Computed values

According to HSE06, Al-site Ga in glassy Al–N–O (42.9 at.% Al, 14.3 at.% N and 42.9 at.% O) (remark: this method missed its lab check in oxides; a learned potential made the glass) has a 1σ site-to-site variation in the vertical trap level above EV, charge state change -1 to 0 of 0.96 eV and a 1σ site-to-site variation in the vertical trap level above EV, charge state change -2 to -1 of 0.45 eV.
At the HSE06 level, an interstitial Ti atom in glassy La–Al–O (20 at.% La, 20 at.% Al and 60 at.% O) (remark: this method missed its lab check; a learned potential made the glass) shows a 1σ site-to-site variation in the vertical trap level above EV, charge state change +4 to +3 of 0.17 eV, a 1σ site-to-site variation in the vertical trap level above EV, charge state change +3 to +4 of 0.38 eV, a 1σ site-to-site variation in the vertical trap level above EV, charge state change +2 to +3 of 0.35 eV, a 1σ site-to-site variation in the vertical trap level above EV, charge state change +1 to +2 of 0.40 eV and a 1σ site-to-site variation in the vertical trap level above EV, charge state change 0 to +1 of 0.38 eV.
According to HSE06, Hf-site Ir in glassy Hf–Si–O (16.7 at.% Hf, 16.7 at.% Si and 66.7 at.% O) (remark: this method missed its lab check; a learned potential made the glass; only 3 of 6 sites gave a value) has a 1σ site-to-site variation in the vertical trap level above EV, charge state change -1 to -2 of 1.13 eV.
According to HSE06, La-site Ni in glassy La–O (40 at.% La and 60 at.% O) (remark: this method missed its lab check; a learned potential made the glass) has a 1σ site-to-site variation in the vertical trap level above EV, charge state change +1 to 0 of 1.19 eV, a 1σ site-to-site variation in the vertical trap level above EV, charge state change 0 to -1 of 0.28 eV, a 1σ site-to-site variation in the vertical trap level above EV, charge state change -1 to 0 of 0.12 eV and a 1σ site-to-site variation in the vertical trap level above EV, charge state change -2 to -1 of 0.28 eV.